First-principles data

tetragonal MgInCrO₄ in P4₁22, No. 91 / r²SCAN+U / root-mean-square displacement of Mg along one axis at 298 K: 0.071 Å / root-mean-square displacement of In along one axis at 298 K: 0.065 Å / root-mean-square displacement of Cr along one axis at 298 K: 0.058 Å / root-mean-square displacement of O along one axis at 298 K: 0.072 Å
orthorhombic ScHfNi₂Al₄ in Amm2, No. 38 / r2SCAN / lightness in the CIE L*a*b* color space: 78 / redness (a*): 0.00 / colour coordinate b*: 6 / CIE 1976 a,b chroma: 6